Computed values

| compound | space group | system | method | remark | result | experiment |
|---|---|---|---|---|---|---|
| Al3Cu2Tb | P6/mmm, hexagonal | - | DFT-PBEsol | - | density 6.245 g/cm³; mean distance to the nearest neighbour 2.615 Å; lattice constant a 5.290 Å; lattice constant c 4.026 Å; mean distance from the Tb site to its 18 nearest neighbours 3.234 Å | - |
| SnLi2N2 | I-42d, tetragonal | - | DFT-r2SCAN | - | density 4.52 g/cm³; energy above competing phases 8 meV/atom; cohesive energy 3.57 eV/atom | - |
| cubic perovskite MnCsCl3 | - | -1.5% (001) biaxial strain | DFT-PBEsol | - | density 3.964 g/cm³; mean distance to the nearest neighbour 2.684 Å; shortest distance from Cl to its first shell of neighbours 2.466 Å; longest distance from Cl to its first shell of neighbours 2.533 Å; strain normal to the (001) plane 1.181 % | unstrained MnCsCl3 (MnCsCl3 I (rhombohedral, 9-layer), R-3m): density = 3.48 g/cm³ (immersion) |
| VNbS4 | Pmmn, orthorhombic | - | r²SCAN+rVV10 | - | density 4.05 g/cm³; energy above competing phases 38 meV/atom; cohesive energy 5.13 eV/atom | - |
| trirutile Ta2CuO6 | - | - | DFT-r2SCAN | - | density 8.47 g/cm³; energy above competing phases 43 meV/atom; cohesive energy 6.63 eV/atom | - |
| Ga4Co2Mn | P4/mmm, tetragonal | - | DFT-r2SCAN | - | density 7.85 g/cm³; energy above competing phases 31 meV/atom; cohesive energy 3.62 eV/atom; states at Fermi level 0.34 per eV per atom | - |
| Ru4Ni2AlGa5 | I4mm | - | DFT-PBEsol | - | density 9.642 g/cm³; mean distance to the nearest neighbour 2.541 Å; lattice constant a 4.224 Å; lattice constant c 17.32 Å; mean distance from Al to its 14 nearest neighbours 2.712 Å; mean distance from Ga to its 14 nearest neighbours 2.731 Å | - |
| Y–Mg–Hf–La–O–N glass (16.4 at.% Y, 13.7 at.% Mg, 11.5 at.% Hf, 2.7 at.% La, 36.8 at.% O and 19 at.% N) | - | - | r²SCAN+rVV10 | a learned potential made the glass | density 6.006 g/cm³; Young's modulus 118 GPa; mean coordination of the cations 5.35; mean bond length 2.210 Å; formation energy -2.78 eV/atom | - |
| langasite-type Ga2Ca3Ge4O14 | - | - | DFT-r2SCAN | - | density 4.60 g/cm³; energy above competing phases 61 meV/atom; cohesive energy 5.25 eV/atom | - |
| Bi–Pb–O glass (22.2 at.% Bi, 22.2 at.% Pb and 55.6 at.% O) | - | - | r²SCAN+rVV10 | a learned potential made the glass; the cells have voids | density 8.19 g/cm³ | - |
| HfMgBr6 | R-3, rhombohedral | - | r²SCAN+rVV10 | - | density 5.06 g/cm³; energy above competing phases 62 meV/atom; cohesive energy 3.75 eV/atom | - |
| NiCa3Ge3 | C2/m, monoclinic | - | DFT-r2SCAN | - | density 4.32 g/cm³; energy above competing phases 8 meV/atom; cohesive energy 3.90 eV/atom; states at Fermi level 0.36 per eV per atom | - |
| In4CaSrAs4 | P-3m1, trigonal | - | DFT-r2SCAN | - | density 5.32 g/cm³; energy above competing phases 0 meV/atom; cohesive energy 3.29 eV/atom | - |
| AsSeS glass (atomic ratio As:Se:S = 5:68:27) | - | - | r²SCAN+rVV10 | a learned potential made the glass | density 3.66 g/cm³ | - |
| Sc2Ba2O5 | Pbam, orthorhombic | - | r²SCAN+rVV10 | - | density 5.30 g/cm³; energy above competing phases 21 meV/atom; cohesive energy 6.50 eV/atom | - |
| zincblende Ge0.5Si0.5 | - | - | DFT-r2SCAN | - | density 3.92 g/cm³; cohesive energy 4.26 eV/atom | - |